First-principles data

Q: What does r2SCAN meta-GGA give for Cr$_2$VS$_4$ (C2/m) (temp. 600 K)?
A: The frequency below which heat is carried in 100 nm grains (50%) is 96 cm-1 and the frequency below which heat is carried in 100 nm grains (90%) is 180 cm-1.

Q: What does r2SCAN+U give for heterosite FePO$_4$?
A: The field gradient Vzz (Fe) is -7.18 ×10²¹ V/m², the field gradient's asymmetry (Fe) is 0.74, the field gradient Vzz (P) is 2.12 ×10²¹ V/m² and the field gradient's asymmetry (P) is 0.85.

Q: What does HSE06 hybrid DFT give for InGaSnO$_5$ (P2/m)?
A: The theoretical least direct gap is 3.26 eV.

Q: What does r2SCAN+U+rVV10 give for LiMoBr$_6$ (C2/m)?
A: The other spins edge below the valence band top is 0.10 eV and the other spins edge above the conduction band bottom is 1.55 eV.

Q: What does r2SCAN meta-GGA give for interstitial Cl in Hf5Al2C3 (R-3m)?
A: The binding energy of one added Cl atom is 0.27 eV, the volume that one added Cl atom takes up is 13.4 Å³ and the change of the cell's net moment with one Cl atom added is 0.00 μB.

Task: estimate the r2SCAN + SOC result for electrons in RbAu(SeO4)2 (C2/m).
Answer: highest power factor over relaxation time (300 K) 22 ×10¹⁰ W/(m K² s), highest power factor over relaxation time (600 K) 31 ×10¹⁰ W/(m K² s) and highest power factor over relaxation time (900 K) 37 ×10¹⁰ W/(m K² s)

Q: What does r2SCAN meta-GGA give for Ir$_2$Ga$_5$ (C2/c)?
A: The mean Bader basin volume (Ir) is 21.6 Å³ and the mean Bader basin volume (Ga) is 14.0 Å³.

Task: estimate the DFT (PBEsol) result for Ca$_4$N$_2$Se (Cmcm).
Answer: volume 19 Å³ per atom

Q: What does r2SCAN meta-GGA give for K2SnSi3O9 (P63/m)?
A: The mean Bader basin volume (K) is 20.1 Å³, the mean Bader basin volume (Sn) is 9.4 Å³, the mean Bader basin volume (Si) is 2.8 Å³ and the mean Bader basin volume (O) is 16.4 Å³.

Task: estimate the r2SCAN meta-GGA result for a (100) slab of SrNiSn$_3$ (I4mm).
Answer: adsorption energy of O by r2SCAN -0.81 eV, adsorption energy of C by r2SCAN 3.39 eV and adsorption energy of C less that of O by r2SCAN 4.20 eV

Q: What does r2SCAN meta-GGA give for Mo$_4$RhPt (F$\bar{4}$3m)?
A: The density of states within about 0.2 eV of the Fermi level is 0.791 states/eV per atom.

Q: What does r2SCAN meta-GGA give for La$_3$Mg$_3$Ni$_2$ (C2/m)?
A: The bulk modulus is 46 GPa.

Q: What does r2SCAN meta-GGA give for LaHfPd$_6$ (P4/mmm)?
A: The states at Fermi level with spin-orbit coupling is 0.19 per eV per atom.

Q: What does r2SCAN shifted to the HSE06 gap give for Ru$_2$O$_3$F$_3$ (R$\bar{3}$)?
A: The refractive index at 589 nm (across c) is 4.47 and the refractive index at 589 nm (along c) is 2.96.

Q: What does HSE06 + SOC give for n-type carriers in Ir$_4$Si$_5$ (P2$_1$/m)?
A: The Seebeck coefficient at 900 K (doping 1e+18 per cm³) is -3 μV/K, the Seebeck coefficient at 900 K (doping 1e+19 per cm³) is -3 μV/K, the Seebeck coefficient at 900 K (doping 1e+20 per cm³) is -3 μV/K and the Seebeck coefficient at 900 K (doping 1e+21 per cm³) is -1 μV/K.

Q: What does PBEsol+DMFT give for TiCo7 (P-6m2)?
A: The largest lasting moment of a d shell in the paramagnet is 0.499 μB, the largest instantaneous moment of a d shell is 1.618 μB and the mass enhancement of the quasiparticles is 1.731.